crystal	space group	system	functional	remark	result	expt.
Hf$_4$NiZn	P4/mcc, no. 124	-	DFT-r2SCAN	-	interband imaginary permittivity ε″ at 0.5 eV 114; interband imaginary permittivity ε″ at 0.75 eV 65; interband imaginary permittivity ε″ at 1 eV 45; interband imaginary permittivity ε″ at 1.25 eV 28; interband imaginary permittivity ε″ at 1.5 eV 23; interband imaginary permittivity ε″ at 2 eV 17	-
K2Na2IrO4	P21/c	(10-2) surface, ending in K over Na, from the bulk band edges	DFT-HSE06	-	conduction band minimum below the vacuum level 0.35 eV	-
ZnAu$_2$F$_8$	P2$_1$/c, no. 14	(010) face	r2SCAN+rVV10	-	surface ionization energy 8.77 eV	-
C$_{13}$H$_{20}$O$_2$	Cc, no. 9	-	r2SCAN+rVV10	-	Pugh's ratio B/G 1.79; speed of sound (longitudinal) 4.01 km/s; sound velocity v$_T$ (shear mode) 2.27 km/s; Debye velocity 2.53 km/s; Debye temperature T$_D$ 373 K; lower limit of lattice thermal conductivity 1.2 W/(m K)	-
NaCdP	P$\bar{6}$m2, no. 187	-	DFT-PBEsol	-	minimum optical phonon frequency ω$_{min}$ at the Γ point (imaginary modes negative) 65.49 cm⁻¹	-
Sc$_2$ZrNiCu$_2$Ga$_3$	Amm2, no. 38	-	DFT-r2SCAN	-	cell volume per atom 15.9 Å3/atom	-
zirconium nickel tin	P6$_3$mc, no. 186	-	DFT-r2SCAN	-	partial DOS of Zr 4d states at E$_F$ per eV and Zr atom 0.26; partial DOS of Ni 3d states at E$_F$ per eV and Ni atom 0.17; partial DOS of Sn 5s states at E$_F$ per eV and Sn atom 0.001; partial DOS of Sn 5p states at E$_F$ per eV and Sn atom 0.059	-
BaSr$_3$Bi$_2$O	I4mm, no. 107	at a temperature of 300 K	r2SCAN+rVV10	-	median MFP of heat-carrying phonons 23 nm; median group velocity v$_g$ of the heat carriers 1.7 km/s; median relaxation time of heat-carrying phonons 13 ps	-
ErSi on top of Si (100), with Se segregation	-	-	r2SCAN with HSE06 band edges	this method failed its lab check; 4f levels left out	electron injection barrier 0.36 eV; hole injection barrier 0.76 eV	-
Cs2Np2VSe6	C2/m	-	r2SCAN+rVV10	-	Cs 5p orbital occupancy per atom 6.0; mean energy of the filled cesium 5p states measured from the valence band edge -9.11 eV; Np 6d orbital occupancy per atom 2.2; Np 5f orbital occupancy per atom 4.0; mean energy of the filled neptunium 5f states measured from the valence band edge -1.17 eV; V 3d orbital occupancy per atom 3.7	-
Ti4ZnC2S	P-6m2	-	DFT-r2SCAN	-	spectral position of the reflectivity minimum 480 nm; R at the reflectance dip 41 %	-
CsK$_2$BO$_3$	Pmmn, no. 59	-	DFT-r2SCAN	-	E_above_hull 0.0 meV atom⁻¹; cohesive energy 4.53 eV atom⁻¹; crystal density 3.50 g/cm3	-
pyrite-type stannic oxide	Pa$\bar{3}$, no. 205	uniaxial strain ε = +0.5% along [111]	DFT-r2SCAN	without LO-TO splitting	maximum zone-center phonon frequency (no LO-TO splitting) 654 cm⁻¹	unstrained SnO2 (rutile, P42/mnm): highest zone-centre phonon 776 cm⁻¹ (B2g Raman)
Mg5SeS4	I4/mmm	-	r2SCAN + spin-orbit coupling	-	VB split-off energy 0.18 eV; energy separation of the spin-split valence bands 0.00 meV; valence-band linear Rashba/Dresselhaus spin-splitting coefficient 0.00 eV Å; CB spin splitting 0.00 meV; spin-splitting parameter α of the conduction band 0.00 eV Å	-
Pd (111)/single-layer BiOCl junction	-	-	r2SCAN+rVV10	-	unrelaxed separation energy per unit area 0.600 J/m²; vertical distance between the monolayer and the surface 2.498 angstrom; contact work function 5.342 eV; ΔE$_{vac}$ on adding the sheet -0.618 eV	-
rhombohedral Ga$_2$O$_3$ (0001) grown on single-layer WSe$_2$	-	-	r2SCAN+rVV10	this method missed its lab check	out-of-plane electronic dielectric constant of the film 3.94	-
tetragonal KAlF$_4$ (001)/tetragonal TlAlF$_4$ (001) stack	-	-	r2SCAN+rVV10 with HSE06 band edges	-	valence band offset E$_v$(film) − E$_v$(substrate) -2.23 eV; conduction band offset E$_c$(film) − E$_c$(substrate) 2.20 eV	-
Pd$_4$InSi	Pnma, no. 62	-	DFT-r2SCAN	-	partial DOS of Pd 4d states at E$_F$ per eV and Pd atom 0.19; partial DOS of In 5s states at E$_F$ per eV and In atom 0.089; partial DOS of In 5p states at E$_F$ per eV and In atom 0.35; partial DOS of Si 3p states at E$_F$ per eV and Si atom 0.36	-
Ru2DySi2	No. 139	-	DFT-r2SCAN	metallic, and in good metals electrons carry most of the heat	electronic part of the thermal conductivity at 300 K derived from the electrical resistivity via the W–F law 48 W/(m K); Pugh's ratio B/G 1.87; speed of sound (longitudinal) 5.74 km/s; sound velocity v$_T$ (shear mode) 3.21 km/s; Debye velocity 3.57 km/s; Debye temperature T$_D$ 418 K; lower limit of lattice thermal conductivity 1.0 W/(m K)	-
calcium hexaboride	Pm$\bar{3}$m, no. 221	n-type carriers	r2SCAN + spin-orbit coupling	The undoped crystal's own electrons and holes change the coefficient by 10 μV/K or more up to 10²⁰ per cm³ at 300 K, up to 10²⁰ at 600 K and up to 10²⁰ at 900 K, and the second set's often at heavier doping and lower temperature too. Those values, of which some even have their sign reversed, hang on the overlap, and on giving electrons and holes the same relaxation time. r2SCAN can close a real gap. HSE06 gives these bands a gap of 0.37 eV	S at carrier concentration 1e+18 cm⁻³ and T = 300 K 16 μV K⁻¹; S at carrier concentration 1e+19 cm⁻³ and T = 300 K 0 μV K⁻¹; S at carrier concentration 1e+20 cm⁻³ and T = 300 K -68 μV K⁻¹; S at carrier concentration 1e+21 cm⁻³ and T = 300 K -19 μV K⁻¹	-
Li4Tb3SbS8	R-3m	-	DFT-r2SCAN	-	conduction-band density-of-states effective mass 0.96 m_0; conduction-band effective DOS at 300 K 2.4e+19 per cm³; energy offset of the second conduction band from the first 0.00 eV; valence-band hole effective mass 0.63 m_0; hole DOS effective mass 1.9 m_0; VB effective density of states at 300 K 6.7e+19 per cm³	-
Hf4ZnGa3	Pmm2	-	DFT-r2SCAN	-	average Bader volume per Hf atom 16.2 Å³; average Bader volume per Zn atom 19.7 Å³; average Bader volume per Ga atom 21.0 Å³	-
RbMnBr$_2$F	P4/mmm, no. 123	-	DFT-HSE06	-	maximum absolute local magnetic moment on Mn (atomic-sphere integration) 4.12 μB	-
Tl$_2$PbCeSe$_4$	P2/m, no. 10	-	r2SCAN+rVV10	-	principal component of the electric field gradient at the lead site 4.81 ×10²¹ V/m²; Pb quadrupolar asymmetry parameter η$_Q$ 0.14	-
CaMgCu	P21/c	(010) surface, 8.5 Å film	DFT-r2SCAN	-	DOS near E$_F$ (about ±0.2 eV) 0.578 states/eV per atom	-
Ca$_2$AlVO$_6$	Cc, no. 9	-	r2SCANh	-	net magnetization 0.00 μB/atom	-
CuAu$_2$Zn	P4/mmm, no. 123	-	DFT-r2SCAN	-	N(E$_F$) 0.26 per eV per atom	-
Ca$_3$Sn$_5$	Cmcm, no. 63	-	DFT-r2SCAN	-	plasma energy 3.20 eV; rms electron group velocity at E$_F$ 5.54 ×10⁵ m/s; resistivity–mean free path product (ρλ) 28.4 ×10⁻¹⁶ Ω m²; minimum unscreened plasma frequency 2.76 eV; maximum plasma frequency 3.49 eV; ρ$_{0λ}$ along the best axis 25.1 ×10⁻¹⁶ Ω m²	-
NbRuAs	Pnma	-	DFT-r2SCAN	-	reflectance at 450 nm 56 %; reflectance at 550 nm 58 %; reflectance at 633 nm 57 %; reflectance at 650 nm 57 %	-
C$_6$H$_6$N$_2$O$_2$Te	P$\bar{1}$, no. 2	-	r2SCAN+D3(BJ)	-	largest O–ligand distance in the first coordination shell 1.249 angstrom	-
HfIrGa	P$\bar{6}$2m, no. 189	-	DFT-PBEsol	-	net magnetization 0.00 μB/atom	-
amorphous C46H32Si22 at 2.333 g/cm³	-	-	r2SCAN+rVV10	a learned potential made the glass	harmonic specific heat at 500 K 1.29 J/(g K); harmonic specific heat at 600 K 1.43 J/(g K)	-